Within r2SCAN+rVV10, Bi2Co2NbSc [No. 122] is found to have a unit cell volume of 449.3 Å³ and a number of atoms in the cell of 24.
Within r²SCAN, Mo2Cr2C3 [C2/m] is found to have a unit cell volume of 148.2 Å³ and a number of formula units Z of 2.
Within LDA, In2SbTe [P4/mmm] is found to have a unit cell volume (4 atoms) of 108.9 Å³.
Within PBEsol, GaNbC2 [P63mc] is found to have a unit cell volume (Z = 2) of 106.6 Å³.
SnGa2MoTa8 [No. 131] was studied in r²SCAN, where its unit cell volume (Z = 2) equals 418.3 Å³.
SnHfSe4 [No. 26] was studied in r2SCAN+rVV10, where its unit cell volume equals 313.8 Å³ and its number of atoms in the cell equals 12.
Within HSE06, PdMnFe2 [No. 65] (remark: not the ground state; doubtful) is found to have a unit cell volume of 116.3 Å³ and a number of formula units Z of 2.
Bi2SeSI2 [No. 26] was studied in r²SCAN, where its unit cell volume equals 408.7 Å³ and its number of atoms in the cell equals 12.
CoCa2SbO6 [No. 14] was studied in r2SCAN+U, where its unit cell volume (20 atoms) equals 231.6 Å³.
Within r²SCAN, Li5SiN3 [C2/m] is found to have a unit cell volume of 311.0 Å³, a number of atoms in the cell of 36 and a volume per atom of 8.640 Å³.
In3CuK2Se6 [No. 15] was studied in PBE, where its unit cell volume equals 2979 Å³, its number of atoms in the cell equals 96 and its volume per atom equals 31.03 Å³.
HfGeO4 [No. 119] was studied in PET-OMat-S (machine-learned potential), where its unit cell volume equals 151.3 Å³ and its number of atoms in the cell equals 12.
Ga2MgCa2 [No. 12] was studied in r²SCAN, where its unit cell volume equals 506.2 Å³, its number of formula units Z equals 4 and its volume per atom equals 25.31 Å³.
C6H2Al2Cl2O4 [No. 2] was studied in LDA, where its unit cell volume (16 atoms) equals 188.8 Å³.
Within r²SCAN, Co3Sc [No. 194] is found to have a unit cell volume of 318.7 Å³, a number of formula units Z of 6 and a volume per atom of 13.28 Å³.
SbInSe3 [No. 11] was studied in PBEsol, where its unit cell volume equals 266.6 Å³ and its number of atoms in the cell equals 10.